DFT results

With r2SCAN, we obtain for Pt3Cd2 [P-3m1] a cell volume (5 atoms) of 83.17 Å³ and a volume per atom of 16.63 Å³. Calculations on beryllium gallium telluride (BeGa2Te2) [P3m1] with r²SCAN+rVV10 yield a cell volume of 128.2 Å³, a number of formula units Z of 1 and a volume per atom of 25.65 Å³. Calculations on Mg3Sc4Rh intermetallic [P4/mmm] with BEEF-vdW yield a cell volume of 173.4 Å³, a number of formula units Z of 1 and a volume per atom of 21.67 Å³. Calculations on W3SnS7Se [P3m1] with PBE+D3(BJ) yield a cell volume (Z = 1) of 224.8 Å³.